We ran PET-MAD-S 1.6 (machine-learned potential) on Y2BaO4 in Cmcm and found that its cell volume is 444.3 Å³ and its number of atoms in the cell is 28.
When cubic ZnS is calculated with PBE+D3, the cell volume is 154.8 Å³ and the number of formula units Z is 4.
We ran hybrid DFT (HSE06) on Li2KF3 in I4/mmm and found that its cell volume (12 atoms) is 140.0 Å³ and its volume per atom is 11.66 Å³.
We ran DFT (PBEsol) on GaSc2N3 in I4/mmm and found that its cell volume is 128.0 Å³ and its number of atoms in the cell is 12.
We ran PET-OMAD-S (machine-learned potential) on CdZn4Te5 in R3m and found that its cell volume (hexagonal axes) is 876.0 Å³ and its number of atoms in the cell is 30.
We ran DFT (r2SCAN) on HfCu3LiS4 in P-43m and found that its cell volume (9 atoms) is 173.5 Å³.
When SnMoTe4 in P2/m is calculated with DFT (PBEsol), the cell volume is 166.0 Å³ and the number of formula units Z is 1.
When CuAuCo in P3m1 is calculated with optB88-vdW, the cell volume is 42.36 Å³ and the number of formula units Z is 1.
We ran DFT (PBEsol) on Na2Dy3O10B3 in P1 and found that its cell volume is 218.0 Å³ and its number of atoms in the cell is 18.
We ran r2SCAN+rVV10 on 2H-NiSrO3 and found that its cell volume (Z = 2) is 116.8 Å³.
When Au2MgLi3 in C2/m is calculated with DFT (r2SCAN), the cell volume is 389.0 Å³ and the number of atoms in the cell is 24.
When Pb2CaBr5Cl in Cm is calculated with DFT (r2SCAN), the cell volume (18 atoms) is 604.4 Å³.
When Bi2Au3KRb2 in R-3m is calculated with hybrid DFT (HSE06), the cell volume (hexagonal axes) is 834.1 Å³ and the number of formula units Z is 3.
When AgSc2In in Pmmm is calculated with DFT (r2SCAN), the cell volume is 84.71 Å³ and the number of formula units Z is 1.
When IrTa6Si2 in I4/mcm is calculated with DFT (PBE), the cell volume is 604.4 Å³ and the number of atoms in the cell is 36.
When Pb3SnSe2Te2 in Pm is calculated with rev-vdW-DF2, the cell volume (Z = 1) is 255.5 Å³ and the volume per atom is 31.94 Å³.